DFT results

When a La-for-Sr substitution (La_Sr) in Ba5O6Sr (C2/m) is calculated with r²SCAN with HSE06 band edges (remark: Its formation energy is below zero at every Fermi level, so either the crystal takes up this defect in bulk, or a competing phase that would limit it isn't listed), the (+/0) level relative to the valence band maximum is 3.48 eV and the donor ionization energy (+/0) is 0.00 eV.

When Cs2Hg3S8Sn2 (P-1) is calculated with DFT-HSE06, the high-frequency dielectric constant ε∞ is 4.85, the index of refraction (n) is 2.20, the birefringence magnitude is 0.165, the normal-incidence reflectance below the band gap is 0.141 and the electronic polarisability is 58.4 Å³ per formula unit.

We ran r²SCAN+rVV10 with HSE06 band edges on F-43m GaSb(110) on P63/mmc BN(0001) and found that its valence band offset Ev(GaSb) − Ev(BN) is 2.19 eV and its conduction band offset Ec(GaSb) − Ec(BN) is -2.72 eV.

We ran DFT-r2SCAN on CrS6Sc3 (R-3) and found that its effective density of states in the valence band at room temperature is 1.3e+19 per cm³, its VB1–VB2 splitting in the spin channel of the VBM is 0.09 eV and its E_VBM − E_VBM(opposite spin) is 0.02 eV.

We ran DFT-r2SCAN on Ca2GdO6Sb (Pc) and found that its effective density of states in the valence band at room temperature is 4.6e+20 per cm³, its VB1–VB2 splitting in the spin channel of the VBM is 0.00 eV and its E_VBM − E_VBM(opposite spin) is 0.05 eV.

When Na6TeSeH2 (Fm-3m) is calculated with DFT-PBEsol, the density is 2.938 g cm⁻³, the mean NN distance is 2.496 angstrom, the lattice constant a is 9.219 angstrom, the average bond length from Te to its 12 closest atoms is 3.259 angstrom and the average bond length from Se to its 12 closest atoms is 3.259 angstrom.

When Cu2InPd (F-43m) is calculated with DFT-r2SCAN, the avg. Bader charge (Cu) is 0.02 e, the avg. Bader charge (Pd) is -0.60 e and the avg. Bader charge (In) is 0.56 e.

In the lab, CoSi2 (Fm-3m) shows a work function of 4.4 eV (approximate mid-value of reported values). When a (001)-oriented surface of CoSi2 (Cmce) (terminated by half a layer of Si over Si) is calculated with DFT-r2SCAN, the E_vac − EF is 4.8 eV.

When Li4O5Te (P-1) is calculated with DFT-r2SCAN, the r2SCAN-calculated gap in the absence of spin-orbit effects is 3.75 eV.

We ran DFT-r2SCAN on Co2Sn3 (P63/mmc) and found that its bare plasma frequency ωpl is 3.96 eV, its rms band velocity at the Fermi level is 5.98 ×10⁵ m/s, its bulk resistivity × electron mean free path is 19.2 ×10⁻¹⁶ Ω m², its ωp,min is 1.33 eV, its highest plasma frequency ωp in any direction is 4.75 eV and its product of resistivity and electron mean free path along the most favourable axis is 13.3 ×10⁻¹⁶ Ω m².

We ran CHGNet 0.3.0 (machine-learned potential) on LuNi7O12 (Im-3) (remark: without LO-TO splitting) and found that its top zone-centre optical mode is 488 cm⁻¹.

When LiScF4 (I41/a) is calculated with r²SCAN shifted to the HSE06 gap, the refractive index in the long-wavelength limit is 1.52, the high-frequency dielectric constant ε∞ is 2.32, the refractive index at 589 nm is 1.53, the double refraction at long wavelengths is 0.006, the birefringence value (Δn) at λ = 589 nm is 0.006 and the Abbe no. is 82.